Simulation summary

## Al6N3As2Sb in #8, on the lattice of Ga6N3As2Sb
optB88-vdW results
electronic density of states near the Fermi level (within about 0.4 eV): 0.113 states/eV per atom

## titanium iron germanide (TiFeGe) in #189, double counting: fixed, bands: r2scan, kelvin: 600
r²SCAN+DMFT at 600 K with a fixed double counting results
smaller of the magnetic-ion shares of the valence and conduction band edge states in DMFT, taken as 0 when no gap exists or a wide band sets it: 0.00 %